DFT results

tetragonal ordered In₀.₇₅Al₀.₂₅P [I4̄2m] by fully quasi-harmonic phonons in HSE06 (with r2SCAN's k-mesh correction) => average linear thermal expansion coefficient at 300 K (HSE06, full QHA) 4.4 ×10⁻⁶ K⁻¹
orthorhombic ZnAs [Pbca] by fully quasi-harmonic phonons in HSE06 (with r2SCAN's k-mesh correction) => average linear thermal expansion coefficient at 300 K (HSE06, full QHA) 12.2 ×10⁻⁶ K⁻¹
anatase HfO₂ [I4₁/amd] by fully quasi-harmonic phonons in HSE06 (with r2SCAN's k-mesh correction) => average linear thermal expansion coefficient at 300 K (HSE06, full QHA) 1.9 ×10⁻⁶ K⁻¹; vs observed: HfO2 (phase not stated): linear thermal expansion coefficient 6.5 10⁻⁶/K